With r2SCAN meta-GGA, we obtain for Ba1 In2 Rh2 in C2/m (remark: metallic, and in good metals electrons carry most of the heat) a bulk over shear modulus of 2.31, a longitudinal sound speed of 3.46 km/s, a transverse sound speed of 1.81 km/s, a mean sound speed of 2.03 km/s, a Debye temperature of 208 K and a minimum lattice thermal conductivity of 0.47 W/(m K).
Calculations on Nb7 Sn1 in I4/mmm (+2.4% biaxial strain in (110), no Poisson relaxation) with DFT-LDA yield a calculated band gap of 0.0 eV.
Calculations on O8 P2 Rb3 Sr1 in C2/m with r²SCAN shifted to the HSE06 gap yield a calculated onset above band gap of 0.01 eV, an onset of direct absorption at 10 per μm of 1.21 eV, a direct absorption at 589 nm of 0.00 per μm and an efficiency of an ideal solar cell 0.5 μm thick by direct absorption of 20.8 %.
Calculations on F2 Na1 O2 Ru1 in P2₁/c with r2SCAN meta-GGA yield a formation energy of -1.9 eV/atom.